Computed values

compound	symmetry	theory	result
Cu2CdSiTe3S	Pc	DFT-HSE06	cell volume V (Z = 2) 413.3 Å³; volume per atom 25.83 Å³
PdCuO2	R-3m	CHGNet 0.3.0 (machine-learned potential)	cell volume V (hexagonal axes, Z = 3) 139.2 Å³